First-principles data

Al₄PtRhSc₂ (Amm2, #38) | r²SCAN | unscreened plasma energy of the conduction electrons 4.18 eV | minimum unscreened plasma energy over polarizations 3.57 eV | lowest plasmon excitation energy 16.20 eV | localized surface plasmon resonance quality factor −ε1/ε2 at 633 nm 0.17 | solar absorptivity of the opaque material 42 % | visible transmittance T_vis at a film thickness of 10 nm 29 %
Ag₃AlF₈ (C222, #21) | AM05 | electronic DOS in a window of about ±0.4 eV centered on the Fermi energy 0.532 states/eV per atom
Mg₂ScZn (F4̄3m, #216) | GGA-PBEsol | lowest q = 0 optical phonon frequency ν_opt (minus sign if imaginary) 139.7 1/cm | EPC constant λ 0.259 | electron mean free path at 300 K 9.947 nm
Al₂N₃Sc (I4̄m2, #119), +2% uniaxial strain along [001] | SevenNet-0 (machine-learned potential) | strain energy Es 1.743 meV/atom | uniaxial stress (tension positive) 2.475 GPa
Ba₅I₄Tl (I4/m, #87) | r²SCAN+rVV10 | (ρλ)_max (worst transport axis) 74.0 ×10⁻¹⁶ Ω m²
CuGeLiS₄Zn (I4̄, #82) | HSE06+D3 | calculated direct gap Eg^dir 2.61 eV | calculated E_gap with SO coupling 2.61 eV | crystal density 3.80 g/cm3 | energy relative to competing phases 10 meV/atom
Ca₂Ga₂Rh₅Sb (P4/mbm, #127) | r²SCAN | interband contribution to ε2 at 3 eV 11 | interband contribution to ε2 at 5 eV 9.6
Sr3PbNiO6 (R-3c), at 600 K | r²SCAN+U | median mean free path of heat-carrying phonons 15 nm | v_median of heat-carrying phonons 2.8 km s⁻¹ | κ-weighted median phonon relaxation time 4.6 ps
CrSSe (P6̄m2, #187) | r²SCAN+rVV10 shifted to the HSE06 gap | calculated absorption onset relative to the band gap 0.23 eV | direct absorption onset at α = 10 μm⁻¹ 0.94 eV | direct contribution to the absorption coefficient at 589 nm 19 per μm | ideal solar cell efficiency for a 0.5 μm thick absorber with direct absorption only 1.9 %
In₂SSe (R3m, #160) | LDA | harmonic average of the effective mass of holes over crystal directions 0.128 m0
chalcopyrite zinc germanium diarsenide | HISS | calculated smallest direct gap 1.503 eV [measured: band gap = 1.15 eV (chalcopyrite, 300 K)]
CdHg₂S₃SeZn (P1, #1) | r²SCAN+rVV10 | total magnetic moment per atom 0.00 Bohr magnetons per atom
RbLi2TlBr6 (R3) | r²SCAN+rVV10 | average Bader volume per Rb atom 28.2 Å³ | average Bader volume per Li atom 4.1 Å³ | average Bader volume per Tl atom 20.4 Å³ | average Bader volume per Br atom 38.8 Å³
NiO₄V (C2/c, #15) | HSE (remark: the magnetic order is undecided) | largest atomic magnetic moment 0.91 μB | spontaneous magnetization 0.00 T | ferromagnetic stabilization energy relative to the lowest competing magnetic order 0.0 meV per magnetic atom
YTiBO5 (C2/c) | r²SCAN | main component Vzz of the EFG tensor at Y 18.8 ×10²¹ V/m² | yttrium electric field gradient (EFG) asymmetry parameter 0.68 | main component Vzz of the EFG tensor at Ti -9.80 ×10²¹ V/m² | titanium electric field gradient (EFG) asymmetry parameter 0.22 | modulus of the titanium nuclear quadrupole coupling e²Qq/h 58.6 MHz | position of the highest-frequency peak in the titanium NQR spectrum 12.5 MHz
Nb2VRu5B2 (P4/mbm) | r²SCAN | per-atom electron population of the occupied Nb(4d) states 4.0 | DOS-weighted average of E − EF over occupied Nb 4d states -3.06 eV | per-atom electron population of the occupied V(3d) states 3.7 | DOS-weighted average of E − EF over occupied V 3d states -2.89 eV | per-atom electron population of the occupied Ru(4d) states 7.2 | DOS-weighted average of E − EF over occupied Ru 4d states -3.39 eV
AlMg₅Y₆ (Cmmm, #65) | r²SCAN | elastic shear modulus 30.3 GPa | tensile modulus 74.9 GPa | Poisson ratio 0.24 | crystal density 3.51 g/cm3 | bulk modulus (K) 47.3 GPa | universal anisotropy index (5G_V/GR + KV/KR − 6) 2.2
P6₃/mmc Mo₂GaC(0001) on a P2/c scandium tantalate (110) substrate | r²SCAN+rVV10 (remark: this method failed a lab check: work of separation) | work of separation (WoS) 1.72 J m⁻²
sodium in contact with beryllium telluride (001) | r²SCAN | areal energy density of the interface -1.80 J m⁻²
Y6CrGe2S14 (P1) | r²SCAN | elastic stiffness C11 62.9 GPa | elastic stiffness C12 56.8 GPa | elastic stiffness C13 55.7 GPa | elastic stiffness C22 119 GPa | elastic stiffness C23 41.4 GPa | elastic stiffness C33 118 GPa
double perovskite Eu₂HoO₆Ta, at 300 K | r²SCAN | phonon frequency at 50% of cumulative κ_lat (grain size 100 nm) 62 1/cm | phonon frequency at 90% of cumulative κ_lat (grain size 100 nm) 203 1/cm
RbUO3 (Pm-3m) | r²SCAN+U | constant-volume specific heat (Cv, 298 K) 0.293 J/(g K)
Co₄FeHf (F4̄3m, #216) | r²SCAN | volume 12.6 Å³ per atom
BaO₂₁V₈ (P1̄, #2) | r²SCAN | hole effective mass at 12 degrees from the crystallographic a direction 2.3 m0 | effective hole mass at 12 degrees from the direction perpendicular to the a–c plane 13 m0